Calculated properties

## AgKF3 [Pnma, orthorhombic]
PBEsol+U results
frequency of the strongest IR mode: 429 cm^-1
I_IR of the strongest band: 276 km/mol
total infrared absorption intensity: 976 km/mol
maximum polar LO phonon wavenumber: 473 cm^-1

## CrAgP2Se6 [C2, monoclinic]
r2SCAN+rVV10 and PBEsol+U results
frequency of the strongest IR mode: 428 cm^-1
I_IR of the strongest band: 421 km/mol
total infrared absorption intensity: 1339 km/mol
maximum polar LO phonon wavenumber: 495 cm^-1

## ZrMnRbF7 [Cmcm, orthorhombic]
r2SCAN+U and HSE06 results
frequency of the strongest IR mode: 481 cm^-1
I_IR of the strongest band: 721 km/mol
total infrared absorption intensity: 3008 km/mol
maximum polar LO phonon wavenumber: 601 cm^-1

## MnCsP4O12 [P21, monoclinic]
r2SCAN+U and HSE06 results
frequency of the strongest IR mode: 923 cm^-1
I_IR of the strongest band: 1927 km/mol
total infrared absorption intensity: 13945 km/mol
maximum polar LO phonon wavenumber: 1351 cm^-1

## TiMg6O8 [Fm-3m, cubic]
r²SCAN results
frequency of the strongest IR mode: 393 cm^-1
I_IR of the strongest band: 5142 km/mol
total infrared absorption intensity: 10531 km/mol
maximum polar LO phonon wavenumber: 736 cm^-1

## CuK2Cs4Si2O8 [P42/mnm, tetragonal]
r2SCAN and HSE06 results
frequency of the strongest IR mode: 890 cm^-1
I_IR of the strongest band: 1808 km/mol
total infrared absorption intensity: 7053 km/mol
maximum polar LO phonon wavenumber: 956 cm^-1

## Mn3Mg2O8 [C2/m, monoclinic]
r2SCAN+U and HSE06 results
frequency of the strongest IR mode: 457 cm^-1
I_IR of the strongest band: 2237 km/mol
total infrared absorption intensity: 11479 km/mol
maximum polar LO phonon wavenumber: 759 cm^-1

## BiSeBr [Pnma, orthorhombic]
r2SCAN+rVV10 and r2SCAN results
frequency of the strongest IR mode: 54 cm^-1
I_IR of the strongest band: 286 km/mol
total infrared absorption intensity: 613 km/mol
maximum polar LO phonon wavenumber: 196 cm^-1

## CuEr3SiS7 [P63, hexagonal]
r²SCAN results
frequency of the strongest IR mode: 260 cm^-1
I_IR of the strongest band: 1108 km/mol
total infrared absorption intensity: 4893 km/mol
maximum polar LO phonon wavenumber: 572 cm^-1

## FeKCl3 [Pnma, orthorhombic]
r2SCAN+U and HSE06 results
frequency of the strongest IR mode: 172 cm^-1
I_IR of the strongest band: 148 km/mol
total infrared absorption intensity: 682 km/mol
maximum polar LO phonon wavenumber: 314 cm^-1

## SrTeO4 [Pbcn]
r²SCAN results
frequency of the strongest IR mode: 348 cm^-1
I_IR of the strongest band: 411 km/mol
total infrared absorption intensity: 3259 km/mol
maximum polar LO phonon wavenumber: 792 cm^-1

## Zn2GeSiP4 [I-4, tetragonal]
r²SCAN results
frequency of the strongest IR mode: 471 cm^-1
I_IR of the strongest band: 822 km/mol
total infrared absorption intensity: 2261 km/mol
maximum polar LO phonon wavenumber: 487 cm^-1

## Ba4IrO6 [R-3c]
r2SCAN and HSE06 results
frequency of the strongest IR mode: 402 cm^-1
I_IR of the strongest band: 2576 km/mol
total infrared absorption intensity: 7535 km/mol
maximum polar LO phonon wavenumber: 534 cm^-1

## BaNi3V2O10H2 [R-3m, rhombohedral]
r2SCAN+U and HSE06 results
frequency of the strongest IR mode: 3252 cm^-1
I_IR of the strongest band: 7016 km/mol
total infrared absorption intensity: 17927 km/mol
maximum polar LO phonon wavenumber: 3321 cm^-1

## ScBiS2 [P1, triclinic]
r2SCAN+rVV10 and r2SCAN results
frequency of the strongest IR mode: 233 cm^-1
I_IR of the strongest band: 685 km/mol
total infrared absorption intensity: 2775 km/mol
maximum polar LO phonon wavenumber: 384 cm^-1

## AlAuS2 [R-3m, rhombohedral]
r²SCAN results
frequency of the strongest IR mode: 351 cm^-1
I_IR of the strongest band: 1215 km/mol
total infrared absorption intensity: 1656 km/mol
maximum polar LO phonon wavenumber: 504 cm^-1

## CrScLa2S6 [P21/c, monoclinic]
r2SCAN and PBEsol+U results
frequency of the strongest IR mode: 231 cm^-1
I_IR of the strongest band: 1223 km/mol
total infrared absorption intensity: 6986 km/mol
maximum polar LO phonon wavenumber: 376 cm^-1

## HgMgTe2 [P-4m2, tetragonal]
r2SCAN+rVV10 and r2SCAN results
frequency of the strongest IR mode: 250 cm^-1
I_IR of the strongest band: 318 km/mol
total infrared absorption intensity: 800 km/mol
maximum polar LO phonon wavenumber: 277 cm^-1

## BiLaCaSrO6 [Pc, monoclinic]
r²SCAN results
frequency of the strongest IR mode: 334 cm^-1
I_IR of the strongest band: 832 km/mol
total infrared absorption intensity: 7370 km/mol
maximum polar LO phonon wavenumber: 618 cm^-1

## BaYAuTe2Se [Cmcm]
r2SCAN+rVV10 and r2SCAN results
frequency of the strongest IR mode: 119 cm^-1
I_IR of the strongest band: 421 km/mol
total infrared absorption intensity: 1275 km/mol
maximum polar LO phonon wavenumber: 190 cm^-1

## huntite-type ErFe3B4O12 [R32, rhombohedral]
r2SCAN+U and HSE06 results
frequency of the strongest IR mode: 1234 cm^-1
I_IR of the strongest band: 9980 km/mol
total infrared absorption intensity: 21858 km/mol
maximum polar LO phonon wavenumber: 1428 cm^-1

## Cu2ZnSiTe2Se2 [C2]
r²SCAN results
frequency of the strongest IR mode: 378 cm^-1
I_IR of the strongest band: 291 km/mol
total infrared absorption intensity: 1310 km/mol
maximum polar LO phonon wavenumber: 388 cm^-1

## Er2(C2O4)(HPO3)2·4H2O [P-1, triclinic]
r²SCAN results
frequency of the strongest IR mode: 3412 cm^-1
I_IR of the strongest band: 4656 km/mol
total infrared absorption intensity: 22836 km/mol
maximum polar LO phonon wavenumber: 3700 cm^-1

## RuCuLa2O6 [C2/m, monoclinic]
PBEsol+U results
frequency of the strongest IR mode: 363 cm^-1
I_IR of the strongest band: 1626 km/mol
total infrared absorption intensity: 9445 km/mol
maximum polar LO phonon wavenumber: 662 cm^-1

## ZnBa2AsN [P21/m, monoclinic]
r2SCAN+rVV10 and r2SCAN results
frequency of the strongest IR mode: 543 cm^-1
I_IR of the strongest band: 1328 km/mol
total infrared absorption intensity: 3874 km/mol
maximum polar LO phonon wavenumber: 604 cm^-1

## AlMg2AgSe4 [I-42m, tetragonal]
r2SCAN+rVV10 and r2SCAN results
frequency of the strongest IR mode: 356 cm^-1
I_IR of the strongest band: 686 km/mol
total infrared absorption intensity: 2148 km/mol
maximum polar LO phonon wavenumber: 386 cm^-1

## beta-Ca2SiO4 [P21/c, monoclinic]
r²SCAN results
frequency of the strongest IR mode: 900 cm^-1
I_IR of the strongest band: 718 km/mol
total infrared absorption intensity: 4677 km/mol
maximum polar LO phonon wavenumber: 1059 cm^-1

## ScGaAl2O6 [C2/c]
r²SCAN results
frequency of the strongest IR mode: 685 cm^-1
I_IR of the strongest band: 1228 km/mol
total infrared absorption intensity: 8062 km/mol
maximum polar LO phonon wavenumber: 901 cm^-1

## Mo3MgS4 [P-1, triclinic]
r²SCAN results
frequency of the strongest IR mode: 429 cm^-1
I_IR of the strongest band: 442 km/mol
total infrared absorption intensity: 2323 km/mol
maximum polar LO phonon wavenumber: 446 cm^-1

## CoBa2O4 [P21/c, monoclinic]
r2SCAN+U and HSE06 results
frequency of the strongest IR mode: 632 cm^-1
I_IR of the strongest band: 693 km/mol
total infrared absorption intensity: 4011 km/mol
maximum polar LO phonon wavenumber: 737 cm^-1